At the DFT-r2SCAN level, B₂NbNi (space group Pnma) shows an average Nb Bader charge of 1.53 e, an average Ni Bader charge of -0.26 e and an average B Bader charge of -0.63 e. At the DFT-r2SCAN level, Mg₂N₄TaV (space group P2/m) shows an E_form of -1.27 eV/atom. According to DFT-PBEsol, Cd₄Hg₂S₄SeTe (space group P1) (+4.5% equibiaxial strain in (001), other strain components zero) has a lowest optical phonon frequency at Γ (imaginary shown as negative) of 26.93 cm⁻¹. At the DFT-HSE06 level, Cl₆Cu₂Ru (space group R-3) shows a theoretical Eg of 0.70 eV. According to DFT-PBEsol, Al₂As₂B₂NP (space group P1) has a VRH shear modulus G of 76.99 GPa, an isotropic Young's modulus in the Voigt–Reuss–Hill (VRH) scheme of 193.0 GPa, a highest Γ-point phonon frequency of the simulation cell of 846.0 cm⁻¹, a mixing enthalpy with respect to C2 B₂Al₂NP₃ and C2 B₂Al₂NAs₃ of -9.352 meV atom⁻¹, a Poisson's ratio from the Hill-averaged bulk and shear moduli of 0.253 and a longitudinal sound speed in the polycrystalline material of 7.653 km s⁻¹. At the DFT-r2SCAN level, RuTa₅ (space group C2/m) (uniaxial [010] strain of +1.5%) shows a longest Ta–neighbour distance in the first coordination sphere of 3.296 Å and a strain averaged over the two transverse directions of -0.504 %. At the r2SCAN+U+rVV10 level, Cl₅CoK₃ (space group I4/mcm) shows an average K Bader charge of 0.87 e, an average Co Bader charge of 1.20 e and an average Cl Bader charge of -0.76 e. At the DFT-r2SCAN level, La₄Rh₂Ru (space group C2/m) shows a phonon energy at which the cumulative resistivity at 77 K reaches 50% of its total of 8.4 meV. At the DFT-r2SCAN level, Ag₁₇Sr₂ (space group R-3m) shows a spectral reflectance R(λ) at 450 nm of 81 %, a spectral reflectance R(λ) at 550 nm of 87 %, a spectral reflectance R(λ) at 633 nm of 88 % and a spectral reflectance R(λ) at 650 nm of 89 %. According to r2SCAN+rVV10, R-3 La4Ti3O12(10-14) on I-4 Cu2ZnSnS4(100) has a shortest film–substrate distance of 1.89 Å. According to r2SCAN+U shifted to the HSE06 gap, Cs₂KO₁₄Si₄U₂ (space group P2/m) has a refractive index nb at 589 nm of 1.68, a principal index of refraction at λ = 589 nm with vibration direction 35° from c of 1.71 and a refractive index at 589 nm for light polarized at 53° to a of 1.78. According to DFT-HSE06, the (Zn_Ga + O_As) complex in zinc-blende gallium arsenide (space group F-43m) has a M_tot (q = 0) of 0 Bohr magnetons. According to r2SCAN with HSE06 band edges, the Va_Mg defect in Mg₂SiO₄ (magnesium orthosilicate) (space group Cmc2₁) (site 4a: 0 0.36 0.17) has a spectral width of the emission at T = 300 K (e⁻ capture, initial q = -1) of 0.83 eV. According to rVV10, CS₂ (carbon disulfide) (space group Cmce) (under biaxial strain of -2.4% in the (001) plane) has a theoretical direct band gap of 2.727 eV. At the DFT-r2SCAN level, CdCsF₆Ga (space group Imma) shows an average volume per atom of 16.8 Å3/atom. At the DFT-r2SCAN level, AgAuY (space group Cmcm) shows an elastic stiffness C11 of 170 GPa, an elastic stiffness C12 of 73.1 GPa, an elastic stiffness C13 of 30.4 GPa, an elastic stiffness C22 of 172 GPa, an elastic stiffness C23 of 67.2 GPa and an elastic stiffness C33 of 164 GPa. According to r2SCAN+rVV10, Ga₃NaP₄Sn (space group P3m1) has an E_form of -0.45 eV/atom. According to DFT-HSE06, Bi₂Pt₂Sr (space group P2₁/m) has a theoretical Eg of 0.00 eV. In experiments on Bi2Pt2Sr (CaBe2Ge2 type, P4/nmm), the band gap is 0 eV (a metal, no gap). At the r2SCAN+rVV10 level, CeI2Br2 (space group C2/c) shows a principal EFG component Vzz at the Br site of 4.76 ×10²¹ V/m², a quadrupole asymmetry parameter for bromine of 0.53, a Br quadrupolar coupling constant CQ (absolute value) of 35.5 MHz and a highest NQR transition frequency for Br of 18.6 MHz. At the DFT-r2SCAN level, N₂SrZn₂ (space group P-3m1) shows an average volume per atom of 13.4 Å3/atom. At the DFT-HSE06 level, AsCuO₂ (space group P-1) shows a theoretical Eg of 2.38 eV. According to r2SCAN shifted to the HSE06 gap, AlCr₄NiS₈ (space group F-43m) has a coefficient of direct absorption for 589 nm light of 6.0 per μm and an ideal solar cell efficiency η (thickness L = 0.5 μm, direct absorption) of 21.8 %. According to r2SCAN+U, CsMnGa₂(PO₄)₃·2H₂O (space group C2/c) has a Cs a-axis RMS displacement at 298 K of 0.142 Å, an rms displacement of Cs along the b axis at 298 K of 0.105 Å, a root mean square atomic displacement (Cs, ∥ c, 298 K) of 0.150 Å, a Mn a-axis RMS displacement at 298 K of 0.085 Å, an rms displacement of Mn along the b axis at 298 K of 0.087 Å and a root mean square atomic displacement (Mn, ∥ c, 298 K) of 0.101 Å. According to DFT-r2SCAN, Er₂S₃ (erbium(III) sulfide) (space group Pnma) (remark: 4f levels left out) has a theoretical lowest direct bandgap of 0.93 eV. In experiments on Er2S3 (monoclinic, P21/m), the band gap is 2.58 eV (single crystal). According to AM05, orthorhombic cadmium stannate (uniaxial [001] strain of +1.5%) has a theoretical direct band gap of 0.529 eV. According to DFT-r2SCAN, CoFe₂Ir₉ (space group P4/mmm) (remark: metallic, and in good metals electrons carry most of the heat) has a Pugh ratio (K/G) of 1.77, a longitudinal speed of sound of 5.32 km s⁻¹, a transverse acoustic velocity of 3.02 km s⁻¹, a mean sound velocity vm of 3.36 km s⁻¹, a θ_Debye of 418 K and a minimum lattice thermal conductivity κ_min of 1.1 W/(m K). At the r2SCAN+rVV10 level, GaLaSe₂ (space group Cm) shows a Se a-axis RMS displacement at 298 K of 0.092 Å, an rms displacement of Se along the b axis at 298 K of 0.091 Å and a root mean square atomic displacement (Se, ∥ c, 298 K) of 0.086 Å. According to r2SCAN+rVV10 with HSE06 band edges, Se vacancy in Ge4Se9 (space group Pca21) (site 4a at 0.15 0.3 0.09) (remark: further charges may be stable) has an unpaired electron count at charge 0 of 0.00, an unpaired electron count at charge -1 of 1 and an unpaired electron count at charge -2 of 0.00. According to DFT-HSE06, BaCuO₂SeSr (space group I4/mmm) (under biaxial strain of +1% in the (001) plane) has a theoretical Eg of 0.00 eV. According to DFT-r2SCAN, CuGe₂MgO₆ (space group C2/c) has a mh* (19° from a) of 2.6 m₀, a mh* along b of 4.5 m₀ and an effective mass of holes at 19° to the ab-plane normal of 38 m₀. According to DFT-r2SCAN, Ir₃Nb (space group P6₃/mmc) has a theoretical Eg^SOC of 0.00 eV. At the r2SCANh level, BaClO₂Sb (space group Cmcm) shows a theoretical lowest direct bandgap of 3.98 eV, a theoretical Eg^SOC of 3.96 eV, a density ρ of 5.18 g/cm³ and an energy relative to competing phases of -43 meV atom⁻¹.